Calculated properties

* zinc-blende HgSe (F-43m): r²SCAN+rVV10 total magnetic moment per formula unit 0.00 μB
* Co3 O14 P4 (P$\bar{1}$): r²SCAN+U total magnetic moment per formula unit 0.00 μB
* Co2 Ni1 Ti1 (P4/mmm): DFT-LDA total magnetic moment per formula unit 1.32 μB
* O4 Pb1 Rb4 (P$\bar{4}$2$_1$c): DFT (PBE) total magnetic moment per formula unit 0.00 μB